DFT results

formula	space group	method	result
TiCuSi	Pnma	r²SCAN	unit cell volume 163.1 Å³; number of atoms in the cell 12
YScInN3	I4mm	SevenNet-0+D3(BJ) (machine-learned potential)	unit cell volume (Z = 2) 155.0 Å³
Sm7Rh3	P63mc	GGA-PBE	unit cell volume (Z = 2) 547.4 Å³
alumina (Al2O3)	Pbcn	LDA	unit cell volume (20 atoms) 162.5 Å³
antimony trifluoride (SbF3)	P63/mmc	HSE	unit cell volume (Z = 2) 97.40 Å³
C16 Zr2Rh	-	r²SCAN	unit cell volume 238.6 Å³; number of formula units Z 4
Ta3Co5	Cmmm	HSE	unit cell volume 204.6 Å³; number of formula units Z 2
TaNb3	Fm-3m	r²SCAN	unit cell volume 288.2 Å³; number of formula units Z 4